| compound | space group | method | maximum squared thickness-shear coupling factor [%] | max. e31,f (clamped film) [C/m²] | largest piezoelectric energy harvesting (PEH) figure of merit [GPa] |
|---|---|---|---|---|---|
| W3MoTe4Se4 | P3m1 | r2SCAN+rVV10 and r2SCAN | 0.0 | 0.06 | 0.02 |
| BaTeS3 | Pna21, #33 | r2SCAN+rVV10 and r2SCAN | 3.4 | 0.22 | 0.42 |
| ordered CdSe0.25S0.75 | R3m, #160 | r2SCAN+rVV10 and r2SCAN | 4.7 | 0.35 | 1.5 |
| ZnO | F-43m | r2SCAN | 11.8 | 0.93 | 10.1 |
| Ga2Te3 | Cc | r2SCAN+rVV10 and r2SCAN | 0.4 | 0.13 | 0.15 |
| GaBaAsO | P63mc, #186 | r2SCAN | 2.6 | 0.24 | 0.48 |
| AlAgSiSe4 | I-4, #82 | r2SCAN+rVV10 and r2SCAN | 2.2 | 0.25 | 0.86 |
| GaZn2AgSe4 | I-42m, #121 | r2SCAN | 0.1 | 0.06 | 0 |
| chalcopyrite-ordered GaSb0.5As0.5 | - | r2SCAN+rVV10 and r2SCAN | 0.8 | 0.23 | 0.4 |
| MgSr2AsP | Cmc21, #36 | r2SCAN+rVV10 and r2SCAN | 4.0 | 0.50 | 2.1 |
| ordered Cd0.5Zn0.5O | Pna21, #33 | r2SCAN | 23.6 | 1.69 | 24.5 |
| wurtz-stannite CdAg2SiS4 | - | r2SCAN | 6.6 | 0.49 | 3.0 |
| ZnHg2S3 | P3m1, #156 | r2SCAN | 5.4 | 0.55 | 1.9 |
| CdAg2SiO4 | I-4, #82 | r2SCAN | 4.0 | 0.89 | 3.9 |
| LiSr3Be3B3O9F4 | R3m, #160 | r2SCAN | 9.4 | 0.81 | 9.1 |
| MoO3 | Pc, #7 | r2SCAN+rVV10 and r2SCAN | 80.3 | 5.43 | 77.4 |